DFT results

| Compound | Space group | Method | Remark | Mixing energy relative to Zn5NiSe8 and Cu5NiSe8 in the F-43m structure [meV atom⁻¹] |
|---|---|---|---|---|
| orthorhombic Zn2Cu3NiSe8 | Imm2, no. 44 | TM | doubtful: it includes the strain energy of another functional's geometry | 7.857 |